Simulation summary

DFT (LDA) gives SnZnO2 (P4/nmm) a unit cell volume (Z = 2) of 108.9 Å³. PET-MAD-S 1.6 (machine-learned potential) predicts that Ag2HgSnS2Se2 (P1) has a unit cell volume of 210.5 Å³, a number of atoms in the cell of 8 and a volume per atom of 26.31 Å³. DFT-r2SCAN gives Ho3Cu6Sn5 (Immm) a conventional cell volume (Z = 2) of 532.8 Å³. DFT-r2SCAN predicts that Ba6Ge14Si9TeO54 (P3) has a unit-cell volume of 1161 Å³, a number of atoms in the cell of 84 and a volume per atom of 13.82 Å³. r2SCAN+rVV10 gives K2Ca2SbP (P4mm) a unit cell volume of 207.1 Å³ and a number of formula units Z of 1. r2SCAN+rVV10 predicts that mercury telluride (HgTe) (P3221) has a volume of the unit cell (Z = 3) of 185.0 Å³. DFT-PBEsol predicts that Mg4AgAu3Sb4 (P-43m) has a unit cell volume (Z = 1) of 269.1 Å³. DFT-PBEsol predicts that Li5CuO2Te (P4/mmm) has a volume of the unit cell of 128.5 Å³ and a number of formula units Z of 1. DFT-PBE predicts that AlIn3O6 (R3) has a cell volume (hexagonal axes) of 359.1 Å³ and a number of formula units Z of 3. DFT-r2SCAN gives ScAlBN3 (P3m1) a conventional cell volume (6 atoms) of 61.39 Å³. MACE-MPA-0+D3(BJ) (machine-learned potential) predicts that MgCd2SeTe2 (Cm) has a unit cell volume (Z = 2) of 384.8 Å³. HISS predicts that HfAgZnIn (P4mm) has a unit cell volume (4 atoms) of 74.89 Å³. DFT-r2SCAN gives Ti3Ta (Imm2) a unit cell volume (8 atoms) of 139.8 Å³. DFT-r2SCAN gives EuReH9 (P63/mmc) a volume of the conventional unit cell (22 atoms) of 192.1 Å³. MACE-MPA-0 (machine-learned potential) predicts that Ba2CaAg2S4 (C2/m) has a volume of the unit cell (18 atoms) of 454.6 Å³ and a volume per atom of 25.25 Å³. PET-MAD-S 1.6 (machine-learned potential) predicts that NbVWSi6 (Fmm2) has a unit cell volume of 483.9 Å³ and a number of formula units Z of 4.